First-principles data

HSE run on orthorhombic Sr4CuO5 in Immm, no. 71 finished: computed energy band gap = 2.97 eV
a fit to the RPA's screening (on r²SCAN's bands) run on cubic spinel Zn2GeO4 finished: screening wave vector = 1.48 Å⁻¹